Crystal  Symmetry  Theory  Minimum optical phonon frequency ω_min at the Γ point (imaginary modes negative) [cm^-1]
Al₂Ir₃Zr₂  R3̄m, No. 166  PET-OMat-S (machine-learned potential)  79.18
CrMn₅Ti₆  Cmmm, No. 65  GGA-PBEsol  150.0